DFT results

tetragonal MnCu5In2 (space group P4/mmm, no. 123)
functional: r²SCAN
In 5p orbital occupancy per atom: 3.0
occupied In 5p band center relative to the Fermi level: -3.58 eV

tetragonal Hf4MnIr3 (space group I4/mmm, no. 139)
functional: r²SCAN
Fermi-level DOS projected onto Hf 5d orbitals (per eV per Hf atom): 0.36
Fermi-level DOS projected onto Mn 3d orbitals (per eV per Mn atom): 0.33
Fermi-level DOS projected onto Ir 5d orbitals (per eV per Ir atom): 0.41